First-principles data

- Ca2BiI (R-3m): a search for surface states (r2SCAN+rVV10) (remark: may differ on a face or cut of like energy; a narrow gap among heavy atoms, without spin-orbit coupling) theoretical total in-gap energy width of surface states 0.00 eV, theoretical intrusion of filled surface bands into the bulk gap 0.00 eV, theoretical in-gap extent of unoccupied surface states below the bulk CBM 0.00 eV